Computed values

compound; space group; theory; remark; result; measured
La3LuBeS7; P6_3; DFT-r2SCAN; -; "energy above the ground-state hull 95 meV per atom; E_coh 5.56 eV/atom; density ρ 4.82 g/cc"; -
KGaPu2Cl8; P2/m; r2SCAN+U; -; "energy above the ground-state hull 98 meV per atom; density ρ 3.73 g/cc"; -
GeOSe; C2; r2SCAN+rVV10; -; "energy above the ground-state hull 141 meV per atom; E_coh 4.16 eV/atom; density ρ 4.20 g/cc"; -
Na3Tm2SbTe6; C2/m; r2SCAN+rVV10; 4f levels left out; "energy above the ground-state hull 3 meV per atom; density ρ 5.85 g/cc; formation enthalpy with spin-orbit coupling -1.189 eV/atom"; -
CsLaMgBr6; P-31c; r2SCAN+rVV10; -; "energy above the ground-state hull 88 meV per atom; E_coh 3.74 eV/atom; density ρ 3.56 g/cc"; -
Tb2TeSe2; Immm; r2SCAN+rVV10; 4f levels left out; "energy above the ground-state hull 24 meV per atom; density ρ 6.29 g/cc; formation enthalpy with spin-orbit coupling -2.001 eV/atom"; -
PbYCuTe3; Cmcm; r2SCAN+rVV10; -; "energy above the ground-state hull 22 meV per atom; E_coh 4.04 eV/atom; density ρ 7.15 g/cc; formation enthalpy with spin-orbit coupling -0.819 eV/atom"; -
Na3In(PO4)2; C2/m; DFT-r2SCAN; -; "energy above the ground-state hull 0.0 meV per atom; E_coh 4.89 eV/atom; density ρ 3.74 g/cc"; -
C12H20AuF6N4Sb; P-1; r2SCAN+rVV10; -; "energy above the ground-state hull 200 meV per atom; E_coh 4.38 eV/atom; density ρ 2.59 g/cc; formation enthalpy with spin-orbit coupling -0.508 eV/atom"; -
BC9N2Br2Cl5F2; P-1; r2SCAN+rVV10; -; "energy above the ground-state hull 133 meV per atom; E_coh 5.00 eV/atom; density ρ 2.55 g/cc"; -
ThVO4Br; C2/m; DFT-r2SCAN; -; "energy above the ground-state hull 0.0 meV per atom; E_coh 6.36 eV/atom; density ρ 5.66 g/cc; formation enthalpy with spin-orbit coupling -3.029 eV/atom"; -
RbSrAlF6; Imma; DFT-r2SCAN; -; "energy above the ground-state hull 24 meV per atom; E_coh 5.09 eV/atom; density ρ 3.67 g/cc"; -
CaSbF5; P2_1/c; DFT-r2SCAN; -; "energy above the ground-state hull 14 meV per atom; E_coh 4.51 eV/atom; density ρ 4.20 g/cc; formation enthalpy with spin-orbit coupling -3.216 eV/atom"; -
C17H15BrO; P21; r2SCAN+rVV10; -; "energy above the ground-state hull 177 meV per atom; E_coh 5.07 eV/atom; density ρ 1.53 g/cc"; -
Zr(SeO3)2; P2_1/c; DFT-r2SCAN; -; "energy above the ground-state hull 0.0 meV per atom; E_coh 4.87 eV/atom; density ρ 4.00 g/cc"; Zr(SeO3)2 (phase not stated): density 4.3 g/cm³
RbAcTiSe4; P21/m; r2SCAN+rVV10; -; "energy above the ground-state hull 2 meV per atom; E_coh 4.68 eV/atom; density ρ 5.02 g/cc; formation enthalpy with spin-orbit coupling -1.761 eV/atom"; -
CaCeAg2Br8; P2/m; r2SCAN+rVV10; -; "energy above the ground-state hull 37 meV per atom; E_coh 3.48 eV/atom; density ρ 4.68 g/cc"; -
FrIrF6; C2/m; DFT-r2SCAN; -; "energy above the ground-state hull 0.0 meV per atom; density ρ 5.62 g/cc; formation enthalpy with spin-orbit coupling -2.159 eV/atom"; -
Ho2HfS5; Pnma; DFT-r2SCAN; 4f levels left out; "energy above the ground-state hull 15 meV per atom; density ρ 6.95 g/cc; formation enthalpy with spin-orbit coupling -2.160 eV/atom"; -
Ba2PbB6O12; R-3; DFT-r2SCAN; -; "energy above the ground-state hull 10 meV per atom; E_coh 6.40 eV/atom; density ρ 4.36 g/cc; formation enthalpy with spin-orbit coupling -2.667 eV/atom"; -
Pr2Mo4O15; P-1; DFT-r2SCAN; 4f levels left out; "energy above the ground-state hull 10 meV per atom; density ρ 4.59 g/cc"; -
LiBiMgBr6; P-31c; r2SCAN+rVV10; -; "energy above the ground-state hull 24 meV per atom; E_coh 2.95 eV/atom; density ρ 4.69 g/cc; formation enthalpy with spin-orbit coupling -1.250 eV/atom"; -
Ba3AgBiO6; R-3c; DFT-r2SCAN; -; "energy above the ground-state hull 0.0 meV per atom; E_coh 4.62 eV/atom; density ρ 7.11 g/cc; formation enthalpy with spin-orbit coupling -2.005 eV/atom"; -
RbLiSiAs2; C2/m; r2SCAN+rVV10; -; "energy above the ground-state hull 16 meV per atom; E_coh 3.22 eV/atom; density ρ 3.75 g/cc"; -
GaAlV2O6; R3; r2SCAN+U; -; "energy above the ground-state hull 48 meV per atom; density ρ 5.06 g/cc"; -
LaMg2CrH8; P-3m1; DFT-r2SCAN; -; "energy above the ground-state hull 25 meV per atom; E_coh 2.80 eV/atom; density ρ 3.59 g/cc"; -
C11H9BrN2O2; P-1; r2SCAN+rVV10; -; "energy above the ground-state hull 278 meV per atom; E_coh 5.06 eV/atom; density ρ 1.79 g/cc"; -
Ti2O(PO4)2; C2/m; DFT-r2SCAN; -; "energy above the ground-state hull 0.0 meV per atom; E_coh 6.05 eV/atom; density ρ 3.36 g/cc"; -
KHC4O4F2; Pbcm; r2SCAN+rVV10; -; "energy above the ground-state hull 270 meV per atom; E_coh 5.18 eV/atom; density ρ 2.26 g/cc"; -
C8H8I2; P2_1/c; r2SCAN+rVV10; -; "energy above the ground-state hull 130 meV per atom; E_coh 4.64 eV/atom; density ρ 2.62 g/cc; formation enthalpy with spin-orbit coupling -0.011 eV/atom"; -
TlYIn2I6; R3; r2SCAN+rVV10; -; "energy above the ground-state hull 64 meV per atom; E_coh 3.02 eV/atom; density ρ 4.82 g/cc; formation enthalpy with spin-orbit coupling -0.913 eV/atom"; -
V2O2F3; P-1; r2SCAN+U; -; "energy above the ground-state hull 8 meV per atom; density ρ 4.19 g/cc"; -